Compound  Space group  Functional  Density-of-states mass of the electrons [mₑ]  Density-of-states mass of the holes [mₑ]  Electrons' least distance to the next band, among the states near their edge [eV]  Electron mass in the lightest direction [mₑ]  Electron mass in the heaviest direction [mₑ]  Distance from the electrons' edge to the other spin's [eV]
rhombohedral Ga7Te10  R32  r²SCAN  3.25  6.06  0.00  0.93  1.68  0.00